DFT results

PET-MAD-S 1.6 (machine-learned potential) predicts that Ti3AlGe [Pm-3m] has a conventional cell volume (5 atoms) of 101.2 Å³.

LDA predicts that Al4Sb3As [R-3m] has a unit cell volume (hexagonal axes, 24 atoms) of 512.7 Å³.

PET-MAD-S 1.6+D3(BJ) (machine-learned potential) gives MgCdZn2Se4 [Pm] a unit cell volume of 196.5 Å³, a number of formula units Z of 1 and a volume per atom of 24.56 Å³.

r2SCAN predicts that MnCo2Si3 [Cmmm] has a unit cell volume of 124.9 Å³ and a number of atoms in the cell of 12.

r2SCAN gives La3TiO4Cl5 [Pnma] a cell volume (Z = 4) of 1011 Å³.

r2SCAN gives TiMnB4 [P6/mmm] a cell volume of 150.5 Å³ and a number of formula units Z of 3.

r2SCAN gives VBiO3 [Pnma] a unit cell volume (20 atoms) of 239.2 Å³.

GFN1-xTB (tight binding) gives PbSi4C5 [Cm] a unit cell volume of 244.0 Å³ and a number of formula units Z of 2.

PBEsol predicts that TiCoCuNi [F-43m] has a unit-cell volume (16 atoms) of 187.0 Å³.

PBEsol predicts that P2Te5 [Fdd2] has a cell volume V (56 atoms) of 2019 Å³.

rigid-ion Morse (force field) gives pyrite-type TiO2 [Pa-3] a volume of the unit cell of 119.1 Å³ and a number of atoms in the cell of 12.

r2SCAN gives Hf5N4 [I4/m] a cell volume of 229.3 Å³ and a number of formula units Z of 2.

r2SCAN gives LaMn2SiN [Cmcm] a volume of the conventional unit cell (Z = 4) of 321.0 Å³ and a volume per atom of 16.05 Å³.

r2SCAN+rVV10 predicts that wolframite-type InVO4 [P2/c] has a unit cell volume (Z = 2) of 130.5 Å³.

SCAN predicts that wurtzite CdSe [P63mc] has a unit cell volume of 114.4 Å³ and a number of atoms in the cell of 4.

r2SCAN gives Au2CdGeTe4 [Pmm2] a conventional cell volume of 253.8 Å³, a number of atoms in the cell of 8 and a volume per atom of 31.72 Å³.

rVV10 gives Sn3ZrSSe7 [Cm] a volume of the conventional unit cell (Z = 2) of 642.2 Å³.

PET-OMAD-S (machine-learned potential) gives Cs3VTe4 [I-43m] a cell volume (16 atoms) of 723.0 Å³ and a volume per atom of 45.19 Å³.

r2SCAN gives Co2S3 [R-3] a unit cell volume (hexagonal axes) of 445.5 Å³ and a number of formula units Z of 6.

optB88-vdW gives Nb3Ru4Mo [P4/mmm] a unit cell volume (8 atoms) of 126.7 Å³ and a volume per atom of 15.84 Å³.

r2SCAN+U+rVV10 gives CuMnBr4 [I-4] a unit-cell volume of 346.7 Å³, a number of formula units Z of 2 and a volume per atom of 28.89 Å³.

r2SCAN predicts that ZnInGaS4 [I-4] has a volume of the unit cell of 319.1 Å³ and a number of formula units Z of 2.

PBEsol gives CoAgSn2 [P-3m1] a conventional cell volume of 76.45 Å³ and a number of atoms in the cell of 4.

r2SCAN gives AgCuHgF6 [P42nm] a unit-cell volume of 254.0 Å³ and a number of formula units Z of 2.